Computed values

r2SCAN+rVV10 run on Cl6 Sn1 Zr1 in P-31c finished: electron density of states mass = 25 m_e, effective density of conduction states at 300 K = 3.2e+21 per cm³, distance to the next conduction band = 0.00 eV, hole mass = 3.6 m_e, hole density of states mass = 7.2 m_e, effective density of valence states at 300 K = 4.9e+20 per cm³
r2SCAN+rVV10 run on Hg1 Mg3 Se4 in Pmn2_1 finished: electron density of states mass = 0.21 m_e, effective density of conduction states at 300 K = 2.4e+18 per cm³, distance to the next conduction band = 0.74 eV, hole mass = 1.6 m_e, hole density of states mass = 2.1 m_e, effective density of valence states at 300 K = 7.5e+19 per cm³
r2SCAN run on Al6 F21 Na1 Rb2 in C2 finished: electron density of states mass = 0.56 m_e, effective density of conduction states at 300 K = 1e+19 per cm³, distance to the next conduction band = 1.62 eV, hole mass = 25 m_e, hole density of states mass = 16 m_e, effective density of valence states at 300 K = 1.6e+21 per cm³
r2SCAN run on BaLaGaO4 in P21/m finished: electron density of states mass = 0.78 m_e, effective density of conduction states at 300 K = 1.7e+19 per cm³, distance to the next conduction band = 0.74 eV, hole mass = 2.3 m_e, hole density of states mass = 4.9 m_e, effective density of valence states at 300 K = 2.7e+20 per cm³
r2SCAN run on Cu2 Hf1 S3 in C2/m finished: electron density of states mass = 1.0 m_e, effective density of conduction states at 300 K = 2.7e+19 per cm³, distance to the next conduction band = 0.63 eV, hole mass = 1.3 m_e, hole density of states mass = 2.7 m_e, effective density of valence states at 300 K = 1.1e+20 per cm³
r2SCAN+rVV10 run on Au1 K2 P2 Rb3 in R-3m finished: electron density of states mass = 0.27 m_e, effective density of conduction states at 300 K = 3.6e+18 per cm³, distance to the next conduction band = 0.96 eV, hole mass = 2.2 m_e, hole density of states mass = 9.3 m_e, effective density of valence states at 300 K = 7.1e+20 per cm³
r2SCAN run on Ce1 Mg1 S5 Sr2 in Cmc2_1 finished: electron density of states mass = 31 m_e, effective density of conduction states at 300 K = 4.3e+21 per cm³, distance to the next conduction band = 0.00 eV, hole mass = 1.7 m_e, hole density of states mass = 1.8 m_e, effective density of valence states at 300 K = 5.8e+19 per cm³
r2SCAN+rVV10 run on C6H6O5S in P2_1/c finished: electron density of states mass = 7.3 m_e, effective density of conduction states at 300 K = 4.9e+20 per cm³, distance to the next conduction band = 0.00 eV, hole mass = 5.8 m_e, hole density of states mass = 5.3 m_e, effective density of valence states at 300 K = 3e+20 per cm³